Task: estimate the r²SCAN result for Pd1 Pt1 Zn2 (space group P4/mmm).
Answer: L* value 80, redness (a*) 0.00, CIELAB yellow-blue coordinate b* 7 and CIELAB chroma C* 7

Task: estimate the r²SCAN result for Ag1 Au2 Ba2 (space group C2/m).
Answer: L* value 78, redness (a*) -2, CIELAB yellow-blue coordinate b* 13 and CIELAB chroma C* 13